C4HgMnN4S4 (I-4) was studied in r²SCAN, where its elastic stiffness C11 equals 27.7 GPa, its elastic stiffness C12 equals 7.2 GPa, its elastic stiffness C13 equals 6.7 GPa, its elastic stiffness C33 equals 6.2 GPa, its elastic stiffness C44 equals 4.9 GPa and its elastic stiffness C66 equals 2.8 GPa.
ScZrCoSi2 (scandium zirconium cobalt silicide) (C2/m) was studied in r²SCAN, where its mean atomic volume equals 15.9 Å3/atom.
Within r2SCAN+rVV10, a WTe2/HfSeS van der Waals heterostructure (remark: unreliable, as it has next to no gap) is found to have an interlayer binding energy of 15.59 meV/Å^2, a van der Waals gap of 3.581 Å and an interface dipole potential step of -0.138 eV.
Ni2Si on Si(111), with segregated Pt was studied in r2SCAN with HSE06 band edges (remark: this method failed its lab check), where its n-type Schottky barrier height equals 0.36 eV and its p-type Schottky barrier height equals 0.76 eV.
Within HSE06, the point defect La_Ca in CaY2S4 (calcium yttrium sulfide) (Pnma) (remark: further charges may be stable) is found to have a (+1/0) defect level above the top of the valence band of 2.43 eV and a (+1/0) defect level below the bottom of the conduction band of 0.03 eV.
Within HSE06, Ba4Mn2TaSbO11F (I4mm) is found to have a computed energy gap of 0.00 eV.
Ag2Zn3 intermetallic (Immm) was studied in r²SCAN, where its unscreened Drude plasma frequency ħω_p equals 8.95 eV, its smallest eigenvalue of the unscreened plasma frequency tensor equals 8.07 eV, its energy of the lowest-lying plasmon equals 9.08 eV, its plasmonic figure of merit −ε′/ε″ at 633 nm equals 1.7, its solar absorptance of an opaque sample equals 15 % and its luminous transmittance of a 10 nm thick film equals 25 %.
Within r2SCAN+rVV10, Se4SnTe (P2/m) (T/K = 300) is found to have a cutoff frequency for 50% of the phonon heat transport of 36 cm-1 and a cutoff frequency for 90% of the phonon heat transport of 100 cm-1.
Within r²SCAN, CrN (chromium nitride) (I4_1md) is found to have a Fermi-level DOS projected onto Cr 3d orbitals (per eV per Cr atom) of 0.38 and a Fermi-level DOS projected onto N 2p orbitals (per eV per N atom) of 0.052.
BeAl2O4 (beryllium aluminum oxide) (Pnma) (T/K = 300) was studied in r²SCAN, where its median heat-carrier MFP equals 46 nm, its median group velocity of heat-carrying phonons equals 6.3 km s⁻¹ and its median lifetime of the phonons responsible for heat conduction equals 7.0 ps.
Within r²SCAN, La4AgAu3 intermetallic (Pm) is found to have a formation energy from the elements of -0.74 eV atom⁻¹.
Within r2SCAN+rVV10 shifted to the HSE06 gap, C6H20N3O8P (P21) is found to have a n (E ∥ b, λ = 589 nm) of 1.53, a refractive index for 589 nm light polarised at an angle of 6° to the a-axis of 1.61 and a RI at 589 nm (close to the ab-plane normal) of 1.64.
Within r2SCAN+U, MoO12P3Ti (R3c) is found to have a largest magnetic moment from the spin density integrated over an atomic sphere of 0.56 μB, a mean spin-splitting energy over the uppermost 1 eV of the occupied bands of 0.000 eV, an average spin splitting in the lowest 1 eV of unoccupied states of 0.006 eV and an altermagnetic stabilisation energy, min E_other − min E_AM of 0.1 meV per magnetic atom.
As4HgMgSi2 (I-4) was studied in PBEsol, where its computed energy gap equals 0.71 eV.
CaLi2Zn2 intermetallic (I4/mmm) was studied in r²SCAN, where its density equals 3.031 g/cc, its mean NN distance equals 2.695 Å, its a-axis lattice constant equals 4.650 Å, its length of lattice vector c equals 9.359 Å and its ⟨d⟩ from the Li site to its 5 NNs equals 2.558 Å.
Within r2SCAN+rVV10, C21H14O2S (P2_1) is found to have a number of 2p electrons per carbon atom in filled states of 2.7, a VBM-referenced center of mass of the occupied C 2p partial DOS of -5.10 eV, a number of 1s electrons per hydrogen atom in filled states of 0.7, a VBM-referenced center of mass of the occupied H 1s partial DOS of -5.85 eV, a number of 2p electrons per oxygen atom in filled states of 4.5 and a VBM-referenced center of mass of the occupied O 2p partial DOS of -3.99 eV.
Ga3TiO6 (gallium titanium oxide) (P-1) was studied in r2SCAN+U, where its mean atomic volume equals 10.9 Å3/atom.
Rb2TlInBr4 (rubidium thallium indium bromide) (P2/m) was studied in PBEsol (remark: doubtful), where its m_h* (harmonic average over directions) equals 1.888 m_e.
Within HSE06, AsCd3Cl3 (Pm) is found to have a computed energy gap of 1.56 eV.
Within r²SCAN, a (010)-oriented surface of Cl3Gd2N (Pbcn) (top layer 0.5 Cl (out of NCl), then Gd, Cl, NCl0.5 (out of NCl) and Cl, from the bulk band edges) is found to have an E_vac − E_CBM of 2.68 eV.
BaFeMn2O9Si2 (C2) was studied in r2SCAN+U, where its compression modulus equals 112 GPa.
A (010)-oriented surface of Cu2GaS3 (copper gallium sulfide) (Cc) was studied in r²SCAN, where its work function equals 5.82 eV.
Zn5Bi intermetallic (P6/mmm) was studied in r²SCAN, where its N(E_F) including spin-orbit coupling equals 0.34 per eV per atom.
Within r²SCAN, InGaSn5 intermetallic (P4/mmm) is found to have a density of states at the Fermi level of 0.49 per eV per atom.
Within r²SCAN, AsNb2P (Imm2) is found to have an elastic stiffness C11 of 323 GPa, an elastic stiffness C12 of 145 GPa, an elastic stiffness C13 of 109 GPa, an elastic stiffness C22 of 311 GPa, an elastic stiffness C23 of 129 GPa and an elastic stiffness C33 of 258 GPa.
Cu2MnCl6 (copper manganese chloride) (P2_1/c) was studied in r2SCAN+U, where its magnitude of the Mn quadrupole coupling constant equals 53.2 MHz and its frequency of the uppermost Mn NQR line equals 15.7 MHz.
Ga4Al2PSb2As3 (P1) was studied in PET-OMat-S (machine-learned potential), where its longitudinal wave velocity of the polycrystalline aggregate equals 4.758 km s⁻¹, its polycrystalline transverse sound velocity equals 2.786 km s⁻¹ and its Debye temperature derived from elastic moduli equals 313.8 K.
Within r²SCAN, Zr3N (zirconium nitride) (R-3c) is found to have a first-stage gravimetric Mg uptake capacity of 8.4 %.
Within PBEsol, BaOTeZn (P3m1) is found to have a compression modulus of 48 GPa.
Ca2CuF8 (calcium copper fluoride) (C2/m) was studied in r²SCAN (remark: has imaginary modes; may be too low, without LO-TO splitting), where its maximum phonon frequency equals 709 cm-1.
Within r2SCAN+SOC, Cs2Rb2HgSb2 (cesium rubidium mercury antimonide) (R-3m) is found to have a valence-band spin splitting of 0.00 meV, a k-linear spin-splitting coefficient of the valence band of 0.00 eV Å, a magnitude of the conduction-band spin splitting of 0.00 meV and a conduction band spin splitting parameter α_c of 0.00 eV Å.
Within HSE06, Ca3LaRh4Sn8 (Cm) (at 2 GPa) is found to have a mean atomic volume of 21.8 Å3/atom.